Computed values

Crystal; Symmetry; Theory; Result
TaNi2Sn; Fm-3m; PBEsol; "volume of the unit cell 228.4 Å³; number of atoms in the cell 16"
Ba2AlP2; Cmc2_1; PET-OMat-S (machine-learned potential); "volume of the unit cell 618.3 Å³; number of formula units Z 4"
KMo2F6; I-4m2; r²SCAN+U; "volume of the unit cell 327.1 Å³; number of formula units Z 2"
GaAlNAs; R3m; LDA; "volume of the unit cell (hexagonal axes) 193.2 Å³; number of atoms in the cell 12"
Li2GeBr4; I4/mmm; PBEsol; "volume of the unit cell 400.9 Å³; number of formula units Z 2"
TiMnSe4; C2/m; r²SCAN+rVV10; "volume of the unit cell 259.5 Å³; number of atoms in the cell 12"
Hg2SiSe4; I-42m; r²SCAN+rVV10; volume of the unit cell (14 atoms) 383.0 Å³
Pb2MoWO8; I-4; PBEsol; volume of the unit cell (24 atoms) 349.3 Å³